When tetragonal Pd₃Ni₃Pt₂Ge₄Si₄ in I4mm, tetragonal is calculated with r²SCAN, the unit-cell volume (Z = 2) is 450.5 Å³ and the volume per atom is 14.08 Å³.

When Ba2Cd in I4/mmm is calculated with r²SCAN, the unit cell volume (6 atoms) is 284.4 Å³ and the volume per atom is 47.40 Å³.

We ran GGA-PBEsol on tetragonal NiPd₂RuGe₂ in P4̄m2, tetragonal and found that its unit-cell volume is 84.70 Å³, its number of atoms in the cell is 6 and its volume per atom is 14.12 Å³.

We ran HSE on Pb15PtS32 in I4 and found that its conventional cell volume is 2312 Å³ and its number of formula units Z is 2.

We ran r²SCAN on rhombohedral Pt₂NaSe₃ in R3̄m, rhombohedral and found that its cell volume (hexagonal axes, Z = 6) is 833.0 Å³.

We ran SevenNet-l3i5 (machine-learned potential) on Pb3Ti2O7 in I4/mmm and found that its conventional cell volume is 328.8 Å³ and its number of formula units Z is 2.

We ran r²SCAN+U+rVV10 on tetragonal CuCs₂BrCl₃ in I4mm, tetragonal and found that its unit cell volume is 433.2 Å³ and its number of formula units Z is 2.

We ran r²SCAN on tetragonal Sc₂Be₄CO₂N₂ in I4/mmm, tetragonal and found that its unit cell volume is 196.0 Å³ and its number of atoms in the cell is 22.

When cubic FeGe₂ in Fm3̄m, cubic is calculated with r²SCAN, the cell volume V (12 atoms) is 193.1 Å³.

When LuCd in R-3m is calculated with PET-OMat-S (machine-learned potential), the unit-cell volume (hexagonal axes, 6 atoms) is 148.5 Å³.

When AlB2-type VB₂ is calculated with GGA-PBEsol, the volume of the conventional unit cell (3 atoms) is 23.00 Å³.

We ran rev-vdW-DF2 on orthorhombic AlAuSr₂ in Amm2, orthorhombic and found that its cell volume V is 247.5 Å³ and its number of atoms in the cell is 8.